Q: What does r²SCAN give for CaWN3 (C2/m, monoclinic)?
A: The Pugh's ductility index (B/G) is 2.89, the longitudinal acoustic velocity is 5.47 km/s, the transverse acoustic velocity is 2.66 km/s, the mean sound velocity vm is 2.99 km/s, the θD is 366 K and the minimum lattice thermal conductivity κ_min is 1.0 W/(m K).

Task: estimate the r²SCAN result for huntite-type YGa3(BO3)4.
Answer: Pugh's ductility index (B/G) 2.81, longitudinal acoustic velocity 7.92 km/s, transverse acoustic velocity 3.89 km/s, mean sound velocity vm 4.37 km/s, θD 612 K and minimum lattice thermal conductivity κ_min 1.9 W/(m K)

Task: estimate the r²SCAN result for Ca6As2ON (P4/mmm, tetragonal) (remark: metallic, and in good metals electrons carry most of the heat).
Answer: Pugh's ductility index (B/G) 1.39, longitudinal acoustic velocity 6.06 km/s, transverse acoustic velocity 3.67 km/s, mean sound velocity vm 4.06 km/s, θD 439 K and minimum lattice thermal conductivity κ_min 0.99 W/(m K)

Q: What does r²SCAN give for Pd8Zn2Al (C2/m, monoclinic) (remark: metallic, and in good metals electrons carry most of the heat)?
A: The Pugh's ductility index (B/G) is 3.57, the longitudinal acoustic velocity is 4.73 km/s, the transverse acoustic velocity is 2.14 km/s, the mean sound velocity vm is 2.41 km/s, the θD is 294 K and the minimum lattice thermal conductivity κ_min is 0.84 W/(m K).